Simulation summary

Within PET-OMAD-S (machine-learned potential), rhombohedral CaTl2MoWO8 in R3m is found to have a cell volume V (hexagonal axes, Z = 3) of 655.7 Å³.

tetragonal K2LaNpO6 (potassium lanthanum neptunium oxide) in I4/m was studied in HSE06 hybrid DFT, where its cell volume V equals 331.4 Å³, its number of atoms in the cell equals 20 and its volume per atom equals 16.57 Å³.

hexagonal Li2NbH6 (lithium niobium hydride) in P-62m was studied in r2SCAN meta-GGA, where its cell volume V equals 66.42 Å³ and its number of formula units Z equals 1.

cubic chromium oxide hydroxide in P213 was studied in r2SCAN+rVV10, where its cell volume V equals 118.4 Å³ and its number of atoms in the cell equals 16.

Ag4HgGe2Te7 in Cc was studied in r2SCAN meta-GGA, where its cell volume V equals 1776 Å³ and its number of atoms in the cell equals 56.

rhombohedral FeAlO3 (iron aluminum oxide) in R-3 was studied in HSE06 hybrid DFT, where its cell volume V (hexagonal axes, 30 atoms) equals 279.3 Å³.

monoclinic Mg5Se2S2Te in Cm was studied in r2SCAN meta-GGA, where its cell volume V equals 409.0 Å³ and its number of atoms in the cell equals 20.

tetragonal K-Mg-Bi compound KMgBi in P4/nmm was studied in r2SCAN meta-GGA, where its cell volume V (Z = 2) equals 201.9 Å³ and its volume per atom equals 33.65 Å³.